Simulation summary

r2SCAN predicts that Ga$_{3}$LaPd [I$\bar{4}$m2] has an energy above the hull (EAH) of 47 meV atom⁻¹, an atomization energy per atom of 4.08 eV atom⁻¹, a DOS(E$_{F}$) of 0.38 per eV per atom, a Sommerfeld parameter γ from the bare DOS at E$_{F}$ of 4.45 mJ/(mol K²) and a mass density of 7.67 g/cm³.